DFT results

monoclinic VSb3(PO4)4 in Pm, monoclinic / r2SCAN+U / T_Curie: 0.65 K / magnetic transition temperature (MFA): 1.9 K / Curie–Weiss temperature: 1.9 K / magnon energy bandwidth: 1.0 meV / spin stiffness D: 0.95 meV Å² / exchange stiffness A: 0.00 pJ/m
orthorhombic Ga5As3Se3 in Pmm2, orthorhombic, antisite arsenic on the selenium sublattice (As_Se), 2h site at (0.5, 0.35, 0.28), under the most favorable growth conditions for the defect / r2SCAN+rVV10 with HSE06 band edges (remark: further charges may be stable) / E_form at the VBM (q = 0): 0.78 eV / E_form at the VBM (q = -1): 1.17 eV
monoclinic silver bismuth oxide (AgBi3O6) in P2/m, monoclinic / PBEsol (remark: doubtful: two programs disagree under PBEsol) / CBM effective mass: 4.14 m₀
BaCa2SeO6 in R-3, +2% biaxial strain in the (0001) plane, other dimensions held / PBE0 / calculated band gap: 5.10 eV
cubic intermetallic Ti8ReFe7 in Pm-3m, cubic / r2SCAN / enthalpy of formation: -0.24 eV/atom
Al2SbAs in P-4m2 / r2SCAN+rVV10 and r2SCAN / effective longitudinal optical phonon frequency: 45 meV
monoclinic hafnium tantalum carbide (HfTa5C4) in C2/m, monoclinic, (1 0 0) slab, outermost layer Ta2C, subsurface HfTaC2 / r2SCAN / surface energy γ: 2.49 J m⁻²
trigonal Hg3SSeTe in P3m1, trigonal / PET-OMat-S (machine-learned potential) / lowest zone-centre optic mode frequency (negative when imaginary): 16.15 cm-1
tetragonal zirconia-structured HfO2 (101) with a CuZn (110) overlayer / r2SCAN+rVV10 with HSE06 band edges / n-type Schottky barrier: 2.29 eV
hexagonal intermetallic Zr3Ti2Au3 in P63/mcm, hexagonal / r2SCAN / number of electrons in occupied 4d states per Zr atom: 3.1 / band center ε_4d − E_F of occupied Zr states: -1.90 eV / number of electrons in occupied 3d states per Ti atom: 3.0 / band center ε_3d − E_F of occupied Ti states: -1.34 eV / number of electrons in occupied 5d states per Au atom: 9.4 / band center ε_5d − E_F of occupied Au states: -5.56 eV
K2Na3B3 in P4mm / r2SCAN (remark: the magnetic order is undecided) / maximum local magnetic moment: 0.11 μ_B / saturation magnetisation μ_0M_s: 0.00 T / magnitude of the spin polarization at the Fermi level: 2 %
tetragonal manganese gallium germanide (MnGaGe) in I4/mmm, tetragonal / r2SCAN with spin–orbit coupling / spin magnetisation: 0.75 T [measured: MnGaGe (P4/nmm): saturation magnetisation 0.417 T (293 K)]
rhombohedral In7N2P4As in R3m, rhombohedral / PBEsol (remark: without LO-TO splitting) / maximum zone-center phonon frequency (no LO-TO splitting): 500 cm-1
orthorhombic zirconium gallium carbide (Zr4GaC2) in Cmcm, orthorhombic / r2SCAN / one-dimensional rms displacement of Zr atoms at 0 K: 0.033 Å / one-dimensional rms displacement of Ga atoms at 0 K: 0.040 Å / one-dimensional rms displacement of C atoms at 0 K: 0.055 Å
tetragonal potassium magnesium chloride (KMgCl3) in P4/mbm, tetragonal / r2SCAN / r²SCAN bandgap excluding SOC: 5.46 eV
monoclinic mercury indium lead bromide (HgIn2PbBr4) in C2/m, monoclinic / r2SCAN / V/N: 33.5 Å³ per atom